DFT results

When Hf2IrNi2Sc2Zn [R-3m, no. 166] (2:2 superlattice) is calculated with r²SCAN, the density of states within about 0.4 eV of the Fermi level is 0.677 states/eV per atom. We ran PBEsol on a neutral In self-interstitial in AuIn2Na3 [Fd-3m, no. 227] (24-atom supercell) and found that its density of states within about 0.4 eV of the Fermi level is 0.336 states/eV per atom. We ran r²SCAN on AlAsIn2N2 [Imm2, no. 44] and found that its density of states within about 0.4 eV of the Fermi level is 0.036 states/eV per atom. When Ga8RuU2 [P4/mmm, no. 123] (uniaxial [001] strain of +1.6%) is calculated with LDA (remark: not the ground state), the density of states within about 0.4 eV of the Fermi level is 1.218 states/eV per atom and the spin polarisation near the Fermi level is 25.06 %. When Cr2MoRh9 [P-3m1, no. 164] is calculated with r²SCAN-L, the density of states within about 0.4 eV of the Fermi level is 0.980 states/eV per atom, the spin polarisation near the Fermi level is 29.24 % and the largest spin moment on one atom is 2.490 μB. When TaNb [I41/amd] is calculated with r²SCAN, the density of states within about 0.4 eV of the Fermi level is 1.352 states/eV per atom. We ran optPBE-vdW on a neutral Ir vacancy (next to 8 Ir and 4 Ni) in RuIr6Ni [P4/mmm] (32-atom cell) and found that its density of states within about 0.4 eV of the Fermi level is 1.150 states/eV per atom. When S7SeSn2Ta2 [P3m1, no. 156] is calculated with r²SCAN+D3(BJ)-ATM+SOC, the density of states within about 0.4 eV of the Fermi level is 0.308 states/eV per atom. When Se8Sn2TaTi [C2/m, no. 12] is calculated with LDA, the density of states within about 0.4 eV of the Fermi level is 0.435 states/eV per atom. We ran HSE06 on substitutional Mg (14-fold site) in A15 Cr (1 of 32 replaced) and found that its density of states within about 0.4 eV of the Fermi level is 0.475 states/eV per atom. When a neutral Al vacancy in Sc2IrAl [Fm-3m] (32-atom cell) is calculated with PBEsol, the density of states within about 0.4 eV of the Fermi level is 0.475 states/eV per atom. When Bi3PPd8 [Cm, no. 8] is calculated with r²SCAN, the density of states within about 0.4 eV of the Fermi level is 0.369 states/eV per atom. We ran HSE06 on GeSc6Se4Sn [C2/m, no. 12] and found that its density of states within about 0.4 eV of the Fermi level is 0.340 states/eV per atom. When a neutral Ag vacancy in Au2AgTe4 [C2/c] (28-atom cell) is calculated with r²SCAN, the density of states within about 0.4 eV of the Fermi level is 0.441 states/eV per atom. When MnNi2Zn [P4/mmm, no. 123] is calculated with PBEsol, the density of states within about 0.4 eV of the Fermi level is 0.488 states/eV per atom, the spin polarisation near the Fermi level is -12.86 % and the largest spin moment on one atom is 3.439 μB. We ran LDA on Pb7Ge4Si [P3m1] and found that its density of states within about 0.4 eV of the Fermi level is 0.404 states/eV per atom.